Simulation summary

## monoclinic zirconia, interstitial tantalum (Taᵢ) diffusion, net charge +5
HSE results
remark: The lowest form's or the saddle's largest moves, in the smaller cell and then in HSE06, add up to over 0.8 Å, so HSE06's value is less sure; In earlier runs, with structures that HSE06 relaxed itself, its barrier was 2.10 eV, so r2SCAN's may not suit this or the later methods; this method missed its lab check
migration energy Em parallel to [1 0 1]: 1.97 eV

## SiC (F-43m), Ca migration by the interstitial mechanism, 3C, charge +2
r²SCAN results
migration barrier for 3D diffusion: 1.53 eV

## zinc-blende boron arsenide, interstitial ruthenium (Ruᵢ) diffusion, net charge 0, unpaired electrons: 2
RPA+ on r2SCAN's orbitals results
remark: this method missed its lab check
activation energy for 3D migration: 2.08 eV

## anatase titanium dioxide, vacancy-mediated oxygen self-diffusion, doubly positive
RPA+ on HSE06's orbitals results
remark: It builds on HSE06, in which r2SCAN's saddle lies below its minimum, so those structures may not suit this method either; not checked against measurements
1NN hop barrier (d = 2.46 Å): 0.04 eV

## wurtzite gallium nitride, gallium-vacancy-assisted migration of gallium-site yttrium, triply negative
RPA+ on r2SCAN's orbitals results
remark: this method missed its lab check
energy barrier for diffusion within the (0 0 1) plane: 2.61 eV

## zinc-blende gallium antimonide, interstitial calcium (Caᵢ) diffusion, doubly positive
HSE results
activation energy for 3D migration: 1.50 eV

## ZnS (F-43m), Li migration by the interstitial mechanism, zinc-blende, charge +1
r²SCAN results
migration barrier for 3D diffusion: 0.59 eV

## polar orthorhombic hafnium oxide, interstitial carbon (Cᵢ) diffusion, net charge +4
RPA+ on HSE06's orbitals results
remark: this method missed its lab check
migration energy Em parallel to [0 0 1]: 0.82 eV

## β-gallium oxide, gallium-vacancy-assisted migration of gallium-site magnesium, net charge -4
RPA+ on HSE06's orbitals results
remark: The guest and the vacancy have formal charges of one sign, so they may repel, and be kept together only by the definition; this method missed its lab check
migration energy Em parallel to [0 1 0]: 1.96 eV

## Zr₃Y₄O₁₂ (#2), vacancy-mediated oxygen self-diffusion, ion charge: -2, path: the easiest
r2SCAN on a learned potential's paths results
migration barrier: 0.83 eV

## W₂Sr₃O₉ (#15), vacancy-mediated strontium self-diffusion, ion charge: 2, path: the easiest
r2SCAN on a learned potential's paths results
migration barrier: 1.04 eV

## cuprite cuprous oxide, interstitial nitrogen (Nᵢ) diffusion, singly positive, unpaired electrons: 2
HSE results
remark: In earlier runs, with structures that HSE06 relaxed itself, its barrier was 1.04 eV, so r2SCAN's may not suit this or the later methods; this method missed its lab check
activation energy for 3D migration: 1.15 eV

## diamond-cubic germanium, interstitial carbon (Cᵢ) diffusion, net charge 0, unpaired electrons: 2
RPA+ on HSE06's orbitals results
remark: The program warned of gap_may_close
activation energy for 3D migration: 0.53 eV

## tetragonal strontium titanate (#140), interstitial molybdenum (Moᵢ) diffusion, net charge +6
HSE results
remark: In r2SCAN a form with the displaced host atom further from the guest, or the host further rearranged, lies up to 0.1 eV below the lowest compact form
migration barrier for 3D diffusion: 3.20 eV

## zinc-blende ZnTe, interstitial tin (Snᵢ) diffusion, net charge 0
RPA+ on HSE06's orbitals results
remark: this method missed its lab check
activation energy for 3D migration: 0.41 eV

## ordered zinc-blende Si₀.₅Ge₀.₅, interstitial beryllium (Beᵢ) diffusion, doubly positive
CCSD(T) embedded in RPA+ results
remark: In this method r2SCAN's two structures are level within 0.03 eV, so they probably aren't its own minimum and saddle, and its own barrier may be higher; The region's orbitals weren't clearly set apart from the rest in both structures, so the two regions may not be alike; The program warned of embedding_orbital_count_uncertain
activation energy for 3D migration: 0.03 eV